DFT results

According to r²SCAN+rVV10 with HSE06 band edges, a film of cubic PtP$_{2}$(110) on cubic BeS(110) has a valence band offset ΔE$_{v}$ (positive if lower in BeS) of 1.38 eV and a conduction band offset ΔE$_{c}$ (positive if lower in BeS) of -0.943 eV.
At the r²SCAN+rVV10 with HSE06 band edges level, a film of hexagonal SrCuAs(10$\bar{1}$0) on cubic SrZrO$_{3}$(100) shows a valence band offset ΔE$_{v}$ (positive if lower in SrZrO$_{3}$) of 3.65 eV and a conduction band offset ΔE$_{c}$ (positive if lower in SrZrO$_{3}$) of -0.68 eV.
According to HSE06, a film of cubic ZnSe(110) on tetragonal CuGaSe$_{2}$(110) has a valence band offset ΔE$_{v}$ (positive if lower in CuGaSe$_{2}$) of -0.76 eV. Measurements on the interface of ZnSe with CuGaSe2 (chalcopyrite) find a valence band offset of 0.6 eV (in size, XPS).
According to r²SCAN+rVV10 with HSE06 band edges, a film of half-Heusler YNiSb(110) on orthorhombic CsS(101) has a valence band offset ΔE$_{v}$ (positive if lower in CsS) of 2.14 eV and a conduction band offset ΔE$_{c}$ (positive if lower in CsS) of -0.160 eV.
At the r²SCAN+rVV10 with HSE06 band edges level, a film of tetragonal MgF$_{2}$(101) on monoclinic ZnV$_{2}$O$_{6}$(001) shows a valence band offset ΔE$_{v}$ (positive if lower in ZnV$_{2}$O$_{6}$) of -2.51 eV and a conduction band offset ΔE$_{c}$ (positive if lower in ZnV$_{2}$O$_{6}$) of 3.54 eV.
At the r²SCAN+rVV10 with dielectric-dependent hybrid r²SCAN band edges level, a film of zinc-blende AgI(100) on tetragonal HgCdTe$_{2}$(001) [zincblende (100)] (remark: not checked against measurements) shows a valence band offset ΔE$_{v}$ (positive if lower in HgCdTe$_{2}$) of -0.64 eV and a conduction band offset ΔE$_{c}$ (positive if lower in HgCdTe$_{2}$) of 1.82 eV.
According to r²SCAN+rVV10 with HSE06 band edges, a film of defect chalcopyrite ZnIn$_{2}$Se$_{4}$(100) on cubic SiGe(110) has a valence band offset ΔE$_{v}$ (positive if lower in SiGe) of -1.19 eV and a conduction band offset ΔE$_{c}$ (positive if lower in SiGe) of -0.38 eV.
According to r²SCAN+rVV10 with HSE06 band edges, a film of loellingite FeAs$_{2}$(001) on rhombohedral CaSnF$_{6}$(01$\bar{1}$2) has a valence band offset ΔE$_{v}$ (positive if lower in CaSnF$_{6}$) of 6.23 eV and a conduction band offset ΔE$_{c}$ (positive if lower in CaSnF$_{6}$) of -0.421 eV.
At the r²SCAN+rVV10 with HSE06 band edges level, a film of cubic Rb$_{2}$O(111) on tetragonal AlGaAs$_{2}$(001) [zincblende (100)] shows a valence band offset ΔE$_{v}$ (positive if lower in AlGaAs$_{2}$) of 0.31 eV and a conduction band offset ΔE$_{c}$ (positive if lower in AlGaAs$_{2}$) of 1.30 eV.
According to r²SCAN+rVV10 with HSE06 band edges, a film of monoclinic HgCdO$_{2}$(11$\bar{1}$) on monoclinic MgMoO$_{4}$(010) has a valence band offset ΔE$_{v}$ (positive if lower in MgMoO$_{4}$) of 1.43 eV and a conduction band offset ΔE$_{c}$ (positive if lower in MgMoO$_{4}$) of -1.84 eV.
At the r²SCAN+rVV10 with HSE06 band edges level, a film of tetragonal GeO$_{2}$(100) on trigonal TiS$_{2}$(0001) shows a valence band offset ΔE$_{v}$ (positive if lower in TiS$_{2}$) of -2.95 eV and a conduction band offset ΔE$_{c}$ (positive if lower in TiS$_{2}$) of 0.19 eV.
According to r²SCAN+rVV10 with HSE06 band edges, Pm-3m SrTiO3(110) on R-3m SrCN2(01-12) has a valence band offset ΔE$_{v}$ (positive if lower in SrCN$_{2}$) of -0.526 eV and a conduction band offset ΔE$_{c}$ (positive if lower in SrCN$_{2}$) of -1.60 eV.
According to r²SCAN+rVV10 with HSE06 band edges, Cmcm BaPdS2(110) on P-3m1 Hf2N2S(0001), fit 2 has a valence band offset ΔE$_{v}$ (positive if lower in Hf$_{2}$N$_{2}$S) of 0.220 eV and a conduction band offset ΔE$_{c}$ (positive if lower in Hf$_{2}$N$_{2}$S) of -0.327 eV.
At the r²SCAN+rVV10 with HSE06 band edges level, a film of body-centered cubic Ag$_{3}$PO$_{4}$(110) on cubic CdS(110) shows a valence band offset ΔE$_{v}$ (positive if lower in CdS) of 0.324 eV and a conduction band offset ΔE$_{c}$ (positive if lower in CdS) of -0.0173 eV.
According to r²SCAN+rVV10 with HSE06 band edges, a film of tetragonal InGaSb$_{2}$(100) [zincblende (110)] on hexagonal CuI(10$\bar{1}$0) has a valence band offset ΔE$_{v}$ (positive if lower in CuI) of 0.70 eV and a conduction band offset ΔE$_{c}$ (positive if lower in CuI) of -1.78 eV.
At the r²SCAN+rVV10 with HSE06 band edges level, a film of rhombohedral LaAlO$_{3}$(10$\bar{1}$4) on tetragonal BaSrTi$_{2}$O$_{6}$(100) [perovskite (110)] shows a valence band offset ΔE$_{v}$ (positive if lower in BaSrTi$_{2}$O$_{6}$) of -0.18 eV and a conduction band offset ΔE$_{c}$ (positive if lower in BaSrTi$_{2}$O$_{6}$) of 1.76 eV.
At the r²SCAN+rVV10 with HSE06 band edges level, a film of rhombohedral Y$_{6}$WO$_{12}$(10$\bar{1}$1) on monoclinic Y$_{2}$SiO$_{5}$(20$\bar{1}$) shows a valence band offset ΔE$_{v}$ (positive if lower in Y$_{2}$SiO$_{5}$) of 0.266 eV and a conduction band offset ΔE$_{c}$ (positive if lower in Y$_{2}$SiO$_{5}$) of -1.88 eV.
According to r²SCAN+rVV10 with HSE06 band edges, a film of antifluorite Na$_{2}$Te(111) on tetragonal CuInS$_{2}$(101) has a valence band offset ΔE$_{v}$ (positive if lower in CuInS$_{2}$) of -0.0544 eV and a conduction band offset ΔE$_{c}$ (positive if lower in CuInS$_{2}$) of 1.48 eV.
At the r²SCAN+rVV10 with HSE06 band edges level, a film of cubic C(100) on hexagonal ZnO(10$\bar{1}$0), lattice match 3 shows a valence band offset ΔE$_{v}$ (positive if lower in ZnO) of 1.54 eV and a conduction band offset ΔE$_{c}$ (positive if lower in ZnO) of 4.32 eV.
According to r²SCAN+rVV10 with HSE06 band edges, a film of rhombohedral BiFeO$_{3}$(11$\bar{2}$0) on orthorhombic SrHfO$_{3}$(001) has a valence band offset ΔE$_{v}$ (positive if lower in SrHfO$_{3}$) of 0.69 eV and a conduction band offset ΔE$_{c}$ (positive if lower in SrHfO$_{3}$) of -1.67 eV.
At the r²SCAN+rVV10 with dielectric-dependent hybrid r²SCAN band edges level, a film of chalcopyrite-type ZnSnSb$_{2}$(110) on cubic InSb(110) (remark: not checked against measurements) shows a valence band offset ΔE$_{v}$ (positive if lower in InSb) of 0.06 eV and a conduction band offset ΔE$_{c}$ (positive if lower in InSb) of 0.31 eV.
According to HSE06, P-4m2 AlInAs2(100) [zincblende (110)] on P-4m2 AlGaAs2(112) [zincblende (110)], fit 4 (remark: not checked against measurements) has a valence band offset ΔE$_{v}$ (positive if lower in AlGaAs$_{2}$) of 0.16 eV and a conduction band offset ΔE$_{c}$ (positive if lower in AlGaAs$_{2}$) of -0.19 eV.